Calculated properties

Calculations on tetragonal Mg<sub>2</sub>TiRh<sub>5</sub>B<sub>2</sub> (No. 127) with r²SCAN yield a ⟨V<sub>Bader</sub>⟩(Mg) of 5.3 Å³, a ⟨V<sub>Bader</sub>⟩(Ti) of 9.1 Å³, a ⟨V<sub>Bader</sub>⟩(Rh) of 18.9 Å³ and a ⟨V<sub>Bader</sub>⟩(B) of 7.5 Å³.
With r2SCAN+rVV10, we obtain for tetragonal BiThTe (No. 129) a V<sub>zz</sub>(Bi) of -56.2 ×10²¹ V/m², an electric field gradient asymmetry η at the bismuth nucleus of 0.00, a magnitude of the Bi quadrupole coupling constant of 573 MHz, a position of the highest-frequency peak in the bismuth NQR spectrum of 95.6 MHz, a V<sub>zz</sub>(Th) of -8.22 ×10²¹ V/m² and an electric field gradient asymmetry η at the thorium nucleus of 0.00.
Calculations on R-3 MgTiO3(10-14) on Cmc21 K2S3(100) with r2SCAN+rVV10 yield a work of separation per unit area of 0.677 J/m2, a minimum interfacial distance of 2.52 Å and an interface dipole of 0.301 eV.
With r2SCAN with HSE06 band edges, we obtain for interstitial In in cubic ZnIn2S4 (Fd-3m) (remark: further charges may be stable) a (3+/2+) charge transition level above the VBM of 1.40 eV, a (3+/2+) charge transition level below the CBM of 0.96 eV, a (2+/+) charge transition level above the VBM of 1.55 eV, a (2+/+) charge transition level below the CBM of 0.81 eV, a (+/-) charge transition level above the VBM of 2.27 eV and a (+/-) charge transition level below the CBM of 0.09 eV.